BaHfO₆Sc₂ [R32] by PBEsol -> cell volume V (hexagonal axes, 30 atoms) 388.1 Å³
Ta2GaC MAX phase [P63/mmc] by PBEsol -> cell volume V (Z = 2) 112.3 Å³, volume per atom 14.04 Å³